Computed values

trigonal Cs<sub>3</sub>Ag<sub>2</sub>CaBr<sub>9</sub> (P-3m1) by r2SCAN+rVV10 -> perceptual lightness L* 39, CIELAB a* 33, CIELAB yellow-blue coordinate b* 29, C* 44
CrP2 (C2/m) by DFT (r2SCAN) -> perceptual lightness L* 74, CIELAB a* 0.00, CIELAB yellow-blue coordinate b* -2, C* 2
HfZr5Zn4 (P4/mmm) by DFT (r2SCAN) -> perceptual lightness L* 79, CIELAB a* 0.00, CIELAB yellow-blue coordinate b* 1, C* 1
orthorhombic Ni<sub>3</sub>Zn (Pmmn) by DFT (r2SCAN) -> perceptual lightness L* 85, CIELAB a* 0.00, CIELAB yellow-blue coordinate b* 5, C* 5
tetragonal Cu<sub>2</sub>TiSn (P4/mmm) by DFT (r2SCAN) -> perceptual lightness L* 70, CIELAB a* 7, CIELAB yellow-blue coordinate b* -3, C* 7
tetragonal Cr<sub>2</sub>MnSnN (P4/mmm) by DFT (r2SCAN) -> perceptual lightness L* 75, CIELAB a* 2, CIELAB yellow-blue coordinate b* 5, C* 5
Hf6N (P-31c) by DFT (r2SCAN) -> perceptual lightness L* 76, CIELAB a* 0.00, CIELAB yellow-blue coordinate b* -2, C* 2
hexagonal Sc<sub>5</sub>Pt<sub>9</sub>Si<sub>7</sub> (P-6) by DFT (r2SCAN) -> perceptual lightness L* 77, CIELAB a* 0.00, CIELAB yellow-blue coordinate b* 2, C* 2
hexagonal SnVSe<sub>2</sub> (P-6m2) by DFT (r2SCAN) -> perceptual lightness L* 73, CIELAB a* 4, CIELAB yellow-blue coordinate b* 5, C* 7
tetragonal Ni<sub>2</sub>Pt<sub>3</sub>Ag (P4/mmm) by DFT (r2SCAN) -> perceptual lightness L* 85, CIELAB a* 0.00, CIELAB yellow-blue coordinate b* 2, C* 2
tetragonal Cs<sub>2</sub>Y<sub>2</sub>Bi<sub>2</sub>S (I4/mmm) by r2SCAN+rVV10 -> perceptual lightness L* 62, CIELAB a* -1, CIELAB yellow-blue coordinate b* -2, C* 2
monoclinic BiHgN (C2/m) by r2SCAN+rVV10 -> perceptual lightness L* 70, CIELAB a* 4, CIELAB yellow-blue coordinate b* -1, C* 4
Zr10Sn3Sb3 (P-62m) by DFT (r2SCAN) -> perceptual lightness L* 76, CIELAB a* -1, CIELAB yellow-blue coordinate b* 2, C* 3
LiIrPt2 (Cmmm) by DFT (r2SCAN) -> perceptual lightness L* 89, CIELAB a* -1, CIELAB yellow-blue coordinate b* 4, C* 5
tetragonal FeRhIr<sub>2</sub> (P4/mmm) by DFT (r2SCAN) -> perceptual lightness L* 89, CIELAB a* 1, CIELAB yellow-blue coordinate b* 1, C* 1
tetragonal BaAuZnGa<sub>2</sub> (I-4m2) by DFT (r2SCAN) -> perceptual lightness L* 82, CIELAB a* -6, CIELAB yellow-blue coordinate b* 10, C* 11
tetragonal IrCuZn<sub>2</sub> (I4/mmm) by DFT (r2SCAN) -> perceptual lightness L* 83, CIELAB a* 0.00, CIELAB yellow-blue coordinate b* 7, C* 7
hexagonal LiTbGe (P-62m) by DFT (r2SCAN) -> perceptual lightness L* 76, CIELAB a* 1, CIELAB yellow-blue coordinate b* -3, C* 3
monoclinic Sc<sub>4</sub>GeAsSe<sub>2</sub> (P2/m) by DFT (r2SCAN) -> perceptual lightness L* 68, CIELAB a* 1, CIELAB yellow-blue coordinate b* 5, C* 5
orthorhombic Ag<sub>4</sub>AuAl (Cmmm) by DFT (r2SCAN) -> perceptual lightness L* 92, CIELAB a* 0.00, CIELAB yellow-blue coordinate b* 15, C* 15
hexagonal Ni<sub>2</sub>TiSi (P6<sub>3</sub>/mmc) by DFT (r2SCAN) -> perceptual lightness L* 77, CIELAB a* -3, CIELAB yellow-blue coordinate b* -4, C* 5
hexagonal YMgRh (P-62m) by DFT (r2SCAN) -> perceptual lightness L* 79, CIELAB a* -1, CIELAB yellow-blue coordinate b* -1, C* 2
orthorhombic Ta<sub>7</sub>B<sub>4</sub>C<sub>4</sub> (Immm) by DFT (r2SCAN) -> perceptual lightness L* 79, CIELAB a* -2, CIELAB yellow-blue coordinate b* 0.00, C* 2
orthorhombic YZrAu<sub>6</sub> (Pmm2) by DFT (r2SCAN) -> perceptual lightness L* 77, CIELAB a* -1, CIELAB yellow-blue coordinate b* 9, C* 9
orthorhombic ZrNi<sub>2</sub> (Cmcm) by DFT (r2SCAN) -> perceptual lightness L* 81, CIELAB a* 1, CIELAB yellow-blue coordinate b* 0.00, C* 1
tetragonal MnFe<sub>2</sub>Zn (P4/mmm) by DFT (r2SCAN) -> perceptual lightness L* 80, CIELAB a* 0.00, CIELAB yellow-blue coordinate b* 4, C* 4
rhombohedral Au<sub>2</sub>Bi<sub>2</sub>Sb (R-3m) by r2SCAN+rVV10 -> perceptual lightness L* 95, CIELAB a* 0.00, CIELAB yellow-blue coordinate b* 0.00, C* 0.00
cubic Mn (I-43m) by DFT (r2SCAN) -> perceptual lightness L* 76, CIELAB a* 1, CIELAB yellow-blue coordinate b* 4, C* 4
rhombohedral MnSnS<sub>2</sub> (R-3m) by DFT (r2SCAN) -> perceptual lightness L* 77, CIELAB a* -1, CIELAB yellow-blue coordinate b* 6, C* 6
tetragonal MgZr<sub>4</sub>Rh (P4/mmm) by DFT (r2SCAN) -> perceptual lightness L* 82, CIELAB a* -2, CIELAB yellow-blue coordinate b* 4, C* 5
Pd2Pt3Sb2 (C2/m) by DFT (r2SCAN) -> perceptual lightness L* 79, CIELAB a* 1, CIELAB yellow-blue coordinate b* 5, C* 5
tetragonal Ba<sub>2</sub>PtCu<sub>3</sub>Sb<sub>4</sub> (P-4m2) by DFT (r2SCAN) -> perceptual lightness L* 70, CIELAB a* -1, CIELAB yellow-blue coordinate b* -7, C* 7